{"compound": "platinum diphosphide (PtP2)", "space_group": "C2/c", "method": "DFT-r2SCAN", "lowest optical phonon at the zone centre (negative if imaginary) [cm⁻¹]": 104.5, "mean linear thermal expansion coefficient at 300 K [10⁻⁶/K]": 4.719, "mean Grüneisen parameter at 300 K": 0.874, "heat capacity at constant pressure at 300 K [J/(mol K)]": 62.40, "entropy at 298.15 K [J/(mol K)]": 69.54}